Computed values

[rVV10] Mn2AlGa (P4/mmm): unit cell volume = 53.29 Å³, number of formula units Z = 1
[HSE06] Ag2ScGe (P4/mmm, No. 123): unit cell volume (Z = 1) = 74.21 Å³